LiTm2PS2 (space group #164), temperature: 300
functional: Boltzmann equation in r²SCAN
average frequency-normalised phonon broadening at 300 K at the r2SCAN level: 8.6 %